Calculations on Al₃CuSc₂ in No. 166 with DFT (r2SCAN) yield a vibrational free energy at 50 K of 41 meV per atom, a vibrational free energy at 100 K of 39 meV per atom, a vibrational free energy at 200 K of 26 meV per atom, a vibrational free energy at 298 K of 3 meV per atom, a vibrational free energy at 600 K of -108 meV per atom and a vibrational free energy at 1000 K of -314 meV per atom.